DFT results

crystal	symmetry	functional	result
hexagonal Ti$_{4}$GaGeN$_{2}$	P-6m2	r²SCAN	mean Bader basin volume (Ti) 9.6 Å³; mean Bader basin volume (Ga) 20.9 Å³; mean Bader basin volume (Ge) 20.5 Å³; mean Bader basin volume (N) 11.4 Å³
cubic HfRhCuGa	F-43m	r²SCAN	mean Bader basin volume (Hf) 12.8 Å³; mean Bader basin volume (Rh) 19.6 Å³; mean Bader basin volume (Cu) 13.7 Å³; mean Bader basin volume (Ga) 14.2 Å³
monoclinic Mo$_{2}$P$_{4}$O$_{15}$	P2$_{1}$	r2SCAN+U	mean Bader basin volume (Mo) 9.9 Å³; mean Bader basin volume (P) 2.8 Å³; mean Bader basin volume (O) 16.5 Å³
tetragonal Cr$_{2}$Rh$_{9}$Zn	P4/mmm	r²SCAN	mean Bader basin volume (Cr) 9.5 Å³; mean Bader basin volume (Rh) 14.8 Å³; mean Bader basin volume (Zn) 10.4 Å³
Ni2PdCu	P4/mmm	r²SCAN	mean Bader basin volume (Ni) 11.0 Å³; mean Bader basin volume (Pd) 15.0 Å³; mean Bader basin volume (Cu) 10.7 Å³
SrCaNi(PO4)2	P-1	r2SCAN+U	mean Bader basin volume (Sr) 17.2 Å³; mean Bader basin volume (Ca) 11.5 Å³; mean Bader basin volume (Ni) 9.5 Å³; mean Bader basin volume (P) 2.8 Å³; mean Bader basin volume (O) 14.8 Å³
tetragonal MgHfMoO$_{6}$	P4$_{2}$nm	r²SCAN	mean Bader basin volume (Mg) 4.7 Å³; mean Bader basin volume (Hf) 10.0 Å³; mean Bader basin volume (Mo) 8.3 Å³; mean Bader basin volume (O) 13.4 Å³
hexagonal YRh$_{6}$Si$_{4}$	P-6m2	r²SCAN	mean Bader basin volume (Y) 14.1 Å³; mean Bader basin volume (Rh) 16.7 Å³; mean Bader basin volume (Si) 10.9 Å³
VIr5Ga4	P4/mmm	r²SCAN	mean Bader basin volume (V) 9.3 Å³; mean Bader basin volume (Ir) 18.1 Å³; mean Bader basin volume (Ga) 9.7 Å³
rhombohedral CaC$_{6}$	R-3m	r²SCAN	mean Bader basin volume (Ca) 15.4 Å³; mean Bader basin volume (C) 9.5 Å³
orthorhombic NaHgAuSe$_{2}$	Pccm	r2SCAN+rVV10	mean Bader basin volume (Na) 9.4 Å³; mean Bader basin volume (Hg) 25.6 Å³; mean Bader basin volume (Au) 30.7 Å³; mean Bader basin volume (Se) 30.7 Å³
monoclinic Pd$_{4}$CuBi	C2/m	r²SCAN	mean Bader basin volume (Pd) 16.4 Å³; mean Bader basin volume (Cu) 12.3 Å³; mean Bader basin volume (Bi) 18.1 Å³